Calculated properties

r2SCAN+SOC run on LaRh2Zn3 (P6/mmm, hexagonal) finished: unit cell volume (Z = 1) = 104.6 Å³, volume per atom = 17.44 Å³
r2SCAN run on Ce2Co12P7 (P-6, hexagonal) finished: unit cell volume (Z = 1) = 253.7 Å³